First-principles data

According to r2SCAN+rVV10, amorphous H46Si30N14O10 at 1.978 g/cm³ (remark: a learned potential made the glass) has a glass-limit thermal conductivity at 300 K from Cahill's formula of 1.1 W/(m K), a Cahill minimum lattice thermal conductivity κ$_{min}$ at high temperature of 1.3 W/(m K), a longitudinal wave velocity of 5.57 km/s and a transverse sound velocity of 2.95 km/s.